Ag4C4N4Te3S (space group Pm), +3% biaxial strain in the (001) plane by PBEsol → median optical transition energy 5.059 eV, E_strain 3.685 meV atom⁻¹, mean in-plane normal stress in the tension-positive convention 0.875 GPa